Simulation summary

Task: estimate the PBEsol result for cubic Ru5Ni3 [#229].
Answer: cell volume V 199.5 Å³ and number of formula units Z 2

Q: What does r2SCAN+D3 give for infinite-layer LaNiO2?
A: The cell volume is 51.96 Å³ and the number of formula units Z is 1.

Q: What does PBEsol give for rhombohedral Sn2Zn5S7 [#160]?
A: The cell volume V (hexagonal axes, 42 atoms) is 915.8 Å³.

Task: estimate the HSEsol result for hexagonal lithium nitride [#191].
Answer: cell volume 42.36 Å³, number of formula units Z 1 and volume per atom 10.59 Å³

Task: estimate the MACE-MPA-0 (machine-learned potential) result for LiLa2SbO6 [P21/c].
Answer: unit cell volume (Z = 2) 264.0 Å³

Q: What does r²SCAN give for orthorhombic Mn2Ni2GeSi [#26]?
A: The unit-cell volume is 150.6 Å³ and the number of formula units Z is 2.

Task: estimate the r2SCAN+rVV10 result for hexagonal K2ThF6 [#189].
Answer: conventional cell volume 139.2 Å³ and number of formula units Z 1

Task: estimate the rev-vdW-DF2 result for orthorhombic SnSi4C3Ge2 [#44].
Answer: unit cell volume 323.6 Å³ and number of atoms in the cell 20

Task: estimate the PET-OMAD-S (machine-learned potential) result for 3C-silicon carbide.
Answer: conventional cell volume (Z = 4) 82.76 Å³

Task: estimate the r²SCAN result for orthorhombic zirconia [#60].
Answer: volume of the unit cell 149.3 Å³, number of formula units Z 4 and volume per atom 12.44 Å³

Q: What does r2SCAN+U give for orthorhombic K2VO3 [#63]?
A: The unit cell volume (Z = 4) is 369.6 Å³ and the volume per atom is 15.40 Å³.

Task: estimate the r2SCAN+U result for cubic Rb2AgCeF6 [#225].
Answer: volume of the conventional unit cell 814.4 Å³ and number of formula units Z 4

Task: estimate the r²SCAN result for orthorhombic CsCuFe2Se3S [#44].
Answer: unit-cell volume (Z = 2) 386.7 Å³

Q: What does PBEsol give for monoclinic Ca2Au2AsP [#12]?
A: The cell volume (24 atoms) is 504.3 Å³.

Task: estimate the WC result for monoclinic Al5PSb3As [#8].
Answer: volume of the unit cell 524.1 Å³ and number of formula units Z 2

Q: What does r2SCAN+D3(BJ)-ATM give for rhombohedral KClF2 [#166]?
A: The unit-cell volume (hexagonal axes) is 270.0 Å³ and the number of atoms in the cell is 12.